First-principles data

* Ti4SnPN2 (P-6m2): r²SCAN resistivity times mean free path along worst axis 35.8 ×10⁻¹⁶ Ω m²